Crystal & Symmetry & System & Theory & Remark & me* [m0] \\
\hline
ZnPb2O2Br2 & C2/m & - & BEEF-vdW & - & 0.50 \\
Sn2MnO6 & P4_2/mnm & - & r2SCAN+U & - & 0.70 \\
NbTaO2I6 & Cm & - & r2SCAN+D3(BJ)-ATM & doubtful & 5.75 \\
V4OF11 & C2 & - & r2SCAN+U & - & 7.10 \\
BiSr2SbO6 & R-3 & under 4 GPa & DFT-HSE06 & - & 0.45 \\
SmCaKBr6 & P-31c & - & r2SCAN+rVV10 & - & 4.50 \\
Na6Cs3SbAs2O12 & I222 & - & DFT-PBEsol & - & 0.49 \\
SnHf2S4Se2 & P-3m1 & - & rev-vdW-DF2 & - & 0.49 \\
VHBrCl6 & P1 & - & r2SCAN+rVV10 & - & 13.00 \\
SnCaI & R-3m & - & r2SCAN+rVV10 & - & 0.33 \\
Na3NiCr3S8 & R-3m & - & DFT-r2SCAN & - & 0.70 \\
SrZr4As6O24 & R-3 & - & DFT-r2SCAN & - & 3.70 \\
TlKRb2Cl4 & P2/m & - & DFT (LDA) & - & 0.59 \\
Ca2SnO4 & Pbam & - & DFT-r2SCAN & - & 0.40 \\
V3SrRb2F12 & C2/m & - & r2SCAN+U & - & 7.70 \\
Ca4As2S & I-42d & - & DFT-r2SCAN & - & 1.50 \\
Al2AsBi & C222 & - & DFT-r2SCAN & - & 0.09 \\
ScK3H4F2 & P-1 & - & DFT-PBEsol & - & 1.32 \\
NiScLiSi & F-43m & - & TASK & - & 0.82 \\
Cs2CoPt2Se4 & Fmmm & - & r2SCAN+rVV10 & - & 2.60 \\
CoLa2SrBaTe2O12 & R3 & - & DFT-r2SCAN & - & 4.59 \\
SnRuTaLi & F-43m & - & WC & - & 0.43 \\
In2Se5 & I4/m & - & r2SCAN+rVV10 & - & 0.22 \\
Rb2CdC2O6 & R-3m & - & DFT-r2SCAN & - & 0.63 \\
InGa4N5 & Imm2 & - & DFT-PBEsol & - & 0.12 \\
IrLiSi2O6 & R3 & - & DFT-PBEsol & - & 0.67 \\
montroseite vanadium(III) oxyhydroxide & - & - & r2SCAN+U & - & 3.60 \\
ordered ZnSe0.75Te0.25 & I-42m & - & r2SCAN+D4 & - & 0.12 \\
Cd4Hg2S3Se3 & P3m1 & with the lattice vectors of Hg2Zn4S3Se3 & DFT-r2SCAN & - & 0.08 \\
NbTaY2O8 & P2 & - & HSEsol+SOC & - & 2.42 \\
cesium silver antimony chloride double perovskite & Fm-3m & - & r2SCAN+rVV10, without spin-orbit coupling, over all directions & - & 0.37 \\
In2Ga3N5 & I-4m2 & - & AM05 & - & 0.08 \\